DFT results

At the r²SCAN+D3(BJ) level, C8H32N4O16P4 (I-4) (at 1 GPa) shows an effective mass of electrons of 1.08 m_0. According to rev-vdW-DF2, ordered Bi2Se1.5Te1.5 (R-3m, rhombohedral) has a theoretical band gap of 0.21 eV.